crystal; space group; method; result
Zn2Fe(PO4)2; P-1; r2SCAN+U; "electrons per atom (filled shells, O 2p) 5.2; band centre from the valence band top (filled shells, O 2p) -4.56 eV"
TlEuMo2O8; P4/nnc; r2SCAN meta-GGA; "electrons per atom (filled shells, Eu 4f) 6.2; band centre from the valence band top (filled shells, Eu 4f) -0.87 eV; electrons per atom (filled shells, Mo 4d) 3.4; band centre from the valence band top (filled shells, Mo 4d) -3.93 eV; electrons per atom (filled shells, O 2p) 4.7; band centre from the valence band top (filled shells, O 2p) -2.21 eV"